Calculated properties

HgYTlF6 (space group P312, no. 149)
functional: r2SCAN meta-GGA
closest Y–F contact distance: 2.18 Å
closest Hg–F contact distance: 2.32 Å
closest Tl–F contact distance: 2.79 Å

AuRb5O2S (space group P4/mmm, no. 123)
functional: r²SCAN+rVV10
hole effective mass mh* in the (001) plane: 2.0 m₀
hole effective mass along [001]: 11 m₀

crystalline Ag3Ni on amorphous HfO2
functional: r2SCAN meta-GGA
remark: a learned potential made the glass; this method failed its lab check
effective workfunction Φ_eff: 4.373 eV

CuNb2As (space group P21/m, no. 11)
functional: r2SCAN meta-GGA
electric field gradient Vzz at Cu: 2.36 ×10²¹ V/m²
(Vxx − Vyy)/Vzz at the Cu site: 0.60
Cu quadrupolar coupling constant CQ (absolute value): 12.5 MHz
highest-frequency Cu NQR line: 6.64 MHz
electric field gradient Vzz at As: 1.54 ×10²¹ V/m²
(Vxx − Vyy)/Vzz at the As site: 0.79